| Crystal | Symmetry | Case | Method | Remark | Surface energy per unit area [J m-2] |
|---|---|---|---|---|---|
| Au$_{3}$Sb$_{4}$Y$_{3}$ (211) | I$\bar{4}$3d | - | r2SCAN | may be polar | 0.97 |
| PdV (100) | P4/nmm | 4.6 Å slab | HSE06 | doubtful: it includes the strain energy of another functional's geometry | 1.69 |
| Ca$_{2}$Ga$_{3}$Ge (10$\bar{1}$2) | P3m1 | - | r2SCAN | - | 0.80 |
| Ni$_{5}$Pt$_{2}$ (101) | I4/mmm | 7.9 Å slab | MEAM (force field) | - | 1.72 |
| C$_{3}$Ho$_{2}$Ta$_{2}$ (001) | C2/m | - | r2SCAN | - | 1.94 |
| C$_{2}$K$_{2}$Pt (10$\bar{1}$0) | P$\bar{3}$m1 | - | r2SCAN | - | 0.28 |
| Pb3SSeTe(100) slab | C2/m | 13.0 Å film | LDA | doubtful: it includes the strain energy of another functional's geometry | 0.51 |
| C$_{2}$WY (001) | Pnma | top layer C, then W | r2SCAN | - | 1.84 |
| BFeRu$_{2}$ (10$\bar{1}$0) | P6$_{3}$/mmc | - | r2SCAN | - | 2.58 |
| GaMoTa$_{2}$ (110) | P4/mmm | 9.4 Å slab | r2SCAN | - | 2.14 |
| AuBe$_{2}$ (0001) | P6$_{3}$/mmc | - | r2SCAN | - | 1.46 |
| AgCoCu$_{2}$ (11$\bar{2}$0) | R3m | 7.8 Å slab | r2SCAN | - | 1.36 |
| Al$_{5}$BeLi$_{4}$Mg$_{4}$NaTe$_{20}$Zn$_{5}$ (122) | I$\bar{4}$ | - | r2SCAN | - | 0.35 |
| Ag$_{3}$Ni$_{4}$O$_{12}$Sc (321) | Im$\bar{3}$ | - | r2SCAN | - | 1.30 |
| Ag$_{2}$BaMg$_{10}$ (021) | Fmmm | - | r2SCAN | - | 0.76 |
| Al$_{2}$CoO$_{8}$Te (100) | Cmmm | 9.2 Å slab | PBEsol | doubtful | 1.96 |
| As$_{2}$MgO$_{4}$ (110) | P4$_{2}$/mbc | - | r2SCAN | - | 0.36 |
| α-B$_{2}$Mo (10$\bar{1}$1) | - | - | r2SCAN | - | 0.97 |
| C$_{3}$Mg$_{2}$ (20$\bar{1}$) | C2/m | top layer C, then Mg, C and Mg | r2SCAN | - | 0.89 |
| half-Heusler BiNiSc (210) | F$\bar{4}$3m | NSP calculation | r2SCAN | - | 1.39 |
| C$_{5}$GeSi$_{4}$ (10$\bar{1}$1) | P6$_{3}$mc | - | r2SCAN+rVV10 | may be polar | 3.09 |
| As$_{3}$Ca$_{2}$Pd$_{6}$ (10$\bar{1}$0) | P$\bar{6}$2m | 12.6 Å slab | HSE06 | doubtful: it includes the strain energy of another functional's geometry | 0.87 |
| Br$_{2}$Cl$_{2}$MgRb$_{2}$ (100) | I4/mmm | 12.5 Å slab | HSE06 | - | 0.19 |
| N$_{6}$WZr$_{3}$ (332) | Ia$\bar{3}$ | - | r2SCAN | - | 1.33 |